With r2SCAN+D3(BJ), we obtain for C12H4Br4O2 (P21/c) a unit cell volume (Z = 2) of 634.2 Å³ and a volume per atom of 14.41 Å³.
With MACE-MPA-0 (machine-learned potential), we obtain for BaSrMnO4 (I4mm) a unit-cell volume (Z = 2) of 204.7 Å³.
With r2SCAN+rVV10, we obtain for RbTiCl5 (Imm2) a volume of the conventional unit cell (14 atoms) of 485.8 Å³.
With PET-OMat-S (machine-learned potential), we obtain for Ti6PdSn (P-3) a conventional cell volume (24 atoms) of 410.1 Å³.
With r²SCAN, we obtain for Zr3C2Bi3 (C2/m) a conventional cell volume (16 atoms) of 358.4 Å³.
With r²SCAN, we obtain for Ba2Mg17 (R-3m) a cell volume (hexagonal axes) of 1509 Å³ and a number of atoms in the cell of 57.
Calculations on SrSnP2O8 (C2/m) with GGA-PBEsol yield a unit cell volume of 319.5 Å³ and a number of formula units Z of 2.
With r2SCAN+rVV10, we obtain for Cr(C3H6O)2(SCN)2 (P-1) a volume of the unit cell (27 atoms) of 302.1 Å³ and a volume per atom of 11.19 Å³.
With GGA-PBEsol, we obtain for Mn (Im-3m) a unit-cell volume (2 atoms) of 20.77 Å³ and a volume per atom of 10.38 Å³.
Calculations on PdCd3 (Pm-3m) with PW91 yield a volume of the conventional unit cell of 77.37 Å³ and a number of atoms in the cell of 4.
With MACE-MPA-0+D3(BJ) (machine-learned potential), we obtain for Bi2TeSSe (Pm) a conventional cell volume of 293.9 Å³ and a number of atoms in the cell of 10.
With r²SCAN, we obtain for CaRuSb2Te6 (Pm) a cell volume V of 2522 Å³ and a number of formula units Z of 8.
Calculations on Gd2S3-type Sc2O3 (Pnma) with vdW-DF3-opt2 yield a unit cell volume (Z = 4) of 205.7 Å³.
With GGA-PBE, we obtain for AlAs (Pa-3) a volume of the conventional unit cell of 346.4 Å³ and a number of formula units Z of 8.
Calculations on BaSrCu4V4O16 (I-42d) with r2SCAN+U yield a unit cell volume (104 atoms) of 1311 Å³.
Calculations on PdRh2Pt (I-4m2) with r2SCAN+SOC yield a unit cell volume (8 atoms) of 115.1 Å³ and a volume per atom of 14.38 Å³.
Calculations on 3R-MoSe2 with CHGNet 0.3.0+D3(BJ) (machine-learned potential) yield a unit-cell volume (hexagonal axes, Z = 3) of 178.3 Å³ and a volume per atom of 19.81 Å³.
Calculations on SrSn4(PO4)6 (R-3) with r²SCAN yield a unit-cell volume (hexagonal axes, Z = 3) of 1403 Å³.
Calculations on Cd2Hg2ZnSe2S3 (Cm) with Stillinger-Weber (force field) yield a cell volume of 500.6 Å³ and a number of formula units Z of 2.
Calculations on HfNiAl3 (Pnma) with r²SCAN yield a volume of the conventional unit cell (20 atoms) of 311.6 Å³.
Calculations on ErRhIn (P-62m) with r²SCAN yield a unit cell volume of 185.6 Å³, a number of atoms in the cell of 9 and a volume per atom of 20.62 Å³.
With OFR2, we obtain for Pd3MgIn2 (P-3m1) a unit cell volume of 99.70 Å³, a number of formula units Z of 1 and a volume per atom of 16.62 Å³.
With r2SCAN+D3(BJ), we obtain for TaWZr2S8 (P3m1) a volume of the unit cell of 246.1 Å³ and a number of atoms in the cell of 12.
With rev-vdW-DF2, we obtain for SrSnF6 (P-31c) a unit cell volume of 275.8 Å³, a number of formula units Z of 2 and a volume per atom of 17.24 Å³.